According to GGA-PBEsol, Ti2RuNi2Si5 (P4/mmm) has a unit cell volume (Z = 1) of 126.2 Å³.

According to r²SCAN, InGaPAs (Pmn21) has a volume of the conventional unit cell of 193.4 Å³, a number of formula units Z of 2 and a volume per atom of 24.18 Å³.

At the GGA-PBE level, Ni2ZnGe (P2_1) shows a unit cell volume (Z = 2) of 101.1 Å³.

At the LDA level, CsBrF (I4/mmm) shows a cell volume V of 330.9 Å³ and a number of atoms in the cell of 12.

At the GGA-PBEsol level, zincblende CdS (F-43m) shows a volume of the unit cell (8 atoms) of 198.6 Å³.

At the PBE+D3(BJ) level, B2NP (P3m1) shows a conventional cell volume (Z = 3) of 117.9 Å³ and a volume per atom of 9.823 Å³.

According to GGA-PBE, Ti2NbRu4Al (R-3m) has a unit cell volume (hexagonal axes, 24 atoms) of 353.2 Å³ and a volume per atom of 14.72 Å³.

At the HSE level, MgHfCu4 (F-43m) shows a volume of the conventional unit cell (Z = 4) of 349.4 Å³.

According to r2SCAN+rVV10, MgHg4O5 (I-4) has a unit cell volume of 322.4 Å³ and a number of atoms in the cell of 20.

At the PET-OMat-S (machine-learned potential) level, CsH2N (Cm) shows a unit-cell volume of 162.1 Å³, a number of atoms in the cell of 8 and a volume per atom of 20.26 Å³.

According to r2SCAN+rVV10, NiCo3Al4 (P4/mmm) has a unit cell volume of 90.40 Å³ and a number of formula units Z of 1.

At the PET-MAD-S 1.6 (machine-learned potential) level, Al4BAs5 (R3m) shows a cell volume V (hexagonal axes) of 633.1 Å³, a number of atoms in the cell of 30 and a volume per atom of 21.10 Å³.